DFT results

DFT (r2SCAN) gives the (0001) surface of NiAs-type PtSn (P63/mmc) (ending in half a plane of Sn over Pt) a work function Φ of 4.43 eV.